Calculated properties

BaSrCu2Sb2 (space group P-3m1) / r²SCAN+rVV10 / ΔE_hull: 0.0 meV per atom / E_coh: 3.84 eV/atom / total density of states (TDOS) at EF: 0.06 per eV per atom / bare electronic specific heat coefficient γ: 0.84 mJ/(mol K²) / volumetric mass density: 6.07 g/cm3 / E_form (SOC): -0.834 eV/atom
Ni5Ge2 (space group Cccm) / r2SCAN meta-GGA / ΔE_hull: 45 meV per atom / E_coh: 4.64 eV/atom / total density of states (TDOS) at EF: 0.65 per eV per atom / bare electronic specific heat coefficient γ: 10.71 mJ/(mol K²) / volumetric mass density: 9.00 g/cm3
orthorhombic CoSe2 (space group Pnnm) / r2SCAN meta-GGA / ΔE_hull: 0.0 meV per atom / E_coh: 3.60 eV/atom / total density of states (TDOS) at EF: 0.29 per eV per atom / bare electronic specific heat coefficient γ: 2.04 mJ/(mol K²) / volumetric mass density: 6.90 g/cm3; vs lab value: density 7.23 g/cm³ (marcasite, from X-ray cell); CoSe2 (phase not stated): Sommerfeld coefficient 11.01 mJ/(mol K²) (polycrystal)
Rb2PbRh3F12 (space group R-3m) / r2SCAN meta-GGA / ΔE_hull: 54 meV per atom / E_coh: 3.90 eV/atom / total density of states (TDOS) at EF: 0.25 per eV per atom / bare electronic specific heat coefficient γ: 10.4 mJ/(mol K²) / volumetric mass density: 5.21 g/cm3 / E_form (SOC): -2.148 eV/atom
Ni15Cu4Zn (space group P4/mmm) / r2SCAN meta-GGA / ΔE_hull: 48 meV per atom / E_coh: 4.32 eV/atom / total density of states (TDOS) at EF: 0.80 per eV per atom / bare electronic specific heat coefficient γ: 37.6 mJ/(mol K²) / volumetric mass density: 9.26 g/cm3
NbSi4C5 (space group I-4m2) / PET-OMAD-S (machine-learned potential) / lowest zone-center optical phonon frequency (negative if imaginary): 126.2 1/cm / linear CTE α_avg (300 K): 1.801 ppm/K / Grüneisen constant γ at 300 K: 0.489 / Cp at 300 K: 151.7 J/(mol K) / absolute entropy at 298.15 K: 123.1 J/(mol K)
VNICl3 (space group P-1) / r²SCAN+U+rVV10 / vibrational contribution to the entropy at 50 K: 30.0 J/(mol K) / vibrational contribution to the entropy at 100 K: 72.0 J/(mol K) / vibrational contribution to the entropy at 200 K: 139.8 J/(mol K) / vibrational contribution to the entropy at 298 K: 188.4 J/(mol K) / vibrational contribution to the entropy at 600 K: 283.8 J/(mol K) / vibrational contribution to the entropy at 1000 K: 358.2 J/(mol K)
ScAgTe2 (space group P-3m1) / r2SCAN meta-GGA / absolute entropy at 298.15 K: 181.88 J/(mol K)
La3Ni2Si3 (space group Cmcm) / r²SCAN, harmonic, at constant volume / harmonic heat capacity at 298 K by r2SCAN: 187.2 J/(mol K)
Th(BH4)3 (space group Fm-3c) / r2SCAN meta-GGA / ΔE_hull: 52 meV per atom / E_coh: 3.51 eV/atom / total density of states (TDOS) at EF: 0.25 per eV per atom / bare electronic specific heat coefficient γ: 9.4 mJ/(mol K²) / volumetric mass density: 2.43 g/cm3 / E_form (SOC): -0.221 eV/atom
Ta4FeP (space group P4/mcc) / PBEsol+DMFT / electronic specific heat coefficient Cel/T: 12.816 mJ/(mol K²)
Zr2Co2Zn3 (space group C2/m) / r2SCAN meta-GGA / ΔE_hull: 85 meV per atom / E_coh: 3.83 eV/atom / total density of states (TDOS) at EF: 0.53 per eV per atom / bare electronic specific heat coefficient γ: 8.75 mJ/(mol K²) / volumetric mass density: 7.64 g/cm3